* chalcopyrite MgGeP2(110)/tetragonal CuAlSe2(110) junction: hybrid DFT (HSE06) (remark: not checked against measurements) valence band offset (film relative to the substrate) -0.09 eV, conduction band offset (film relative to the substrate) -0.32 eV
* orthorhombic SrCaSi(001)/palmierite-type Sr3V2O8(0001) junction: r²SCAN+rVV10 with HSE06 band edges valence band offset (film relative to the substrate) 4.65 eV, conduction band offset (film relative to the substrate) 0.25 eV
* cubic PbSe(100)/trigonal CuScS2(11-20) junction: r²SCAN+rVV10 with HSE06 band edges valence band offset (film relative to the substrate) 0.0745 eV, conduction band offset (film relative to the substrate) -1.46 eV
* Fddd Sc2Te3(001) on P42/mnm SnO2(100): r²SCAN+rVV10 with HSE06 band edges valence band offset (film relative to the substrate) 3.62 eV, conduction band offset (film relative to the substrate) 1.10 eV
* P4/nmm NdSF(001) on Pnma CsPbBr3(010): r²SCAN+rVV10 with HSE06 band edges (remark: 4f levels left out) valence band offset (film relative to the substrate) -0.860 eV, conduction band offset (film relative to the substrate) -0.473 eV
* P4/nbm BaAl2Te4(100) on Fm-3m SrSe(100): r²SCAN+rVV10 with HSE06 band edges valence band offset (film relative to the substrate) -0.36 eV, conduction band offset (film relative to the substrate) -1.29 eV
* R3m MoS2(0001) on F-43m GaAs(110): r²SCAN+rVV10 with HSE06 band edges valence band offset (film relative to the substrate) -0.49 eV, conduction band offset (film relative to the substrate) -0.39 eV
* rhombohedral CdCl2(0001)/monoclinic Nb2O5(111) junction: r²SCAN+rVV10 with HSE06 band edges valence band offset (film relative to the substrate) -0.81 eV, conduction band offset (film relative to the substrate) -0.06 eV
* tetragonal AlInAs2(100) [zincblende (110)]/tetragonal InGaAs2(100) [zincblende (110)] junction: r²SCAN+rVV10 with HSE06 band edges (remark: not checked against measurements) valence band offset (film relative to the substrate) -0.30 eV, conduction band offset (film relative to the substrate) 0.54 eV
* rhombohedral CaCO3(0001)/hexagonal MoSe2(0001) junction: r²SCAN+rVV10 with HSE06 band edges valence band offset (film relative to the substrate) -1.64 eV, conduction band offset (film relative to the substrate) 4.10 eV
* pyrochlore Lu2Sn2O7(110)/t-HfO2(100) junction: r²SCAN+rVV10 with HSE06 band edges valence band offset (film relative to the substrate) -0.0881 eV, conduction band offset (film relative to the substrate) -1.94 eV
* SiO2(110) (I-42d)/tetragonal GeO2(100) junction: r²SCAN+rVV10 with HSE06 band edges valence band offset (film relative to the substrate) -0.43 eV, conduction band offset (film relative to the substrate) 3.65 eV
* wurtzite-kesterite Ag2ZnSiS4(010)/cubic Si(111) junction: r²SCAN+rVV10 with HSE06 band edges valence band offset (film relative to the substrate) -1.57 eV, conduction band offset (film relative to the substrate) 0.292 eV
* tetragonal AgAlS2(110)/chalcopyrite MgGeP2(110) junction: r²SCAN+rVV10 with dielectric-dependent hybrid r²SCAN band edges (remark: not checked against measurements) valence band offset (film relative to the substrate) -1.08 eV, conduction band offset (film relative to the substrate) 0.46 eV
* hexagonal MoSe2(0001)/tetragonal MgF2(101) junction: r²SCAN+rVV10 with HSE06 band edges valence band offset (film relative to the substrate) 5.25 eV, conduction band offset (film relative to the substrate) -2.98 eV
* tetragonal Si3Ge(112) [diamond structure (110)]/hexagonal GaN(11-20) junction: r²SCAN+rVV10 with HSE06 band edges valence band offset (film relative to the substrate) 1.93 eV, conduction band offset (film relative to the substrate) -0.45 eV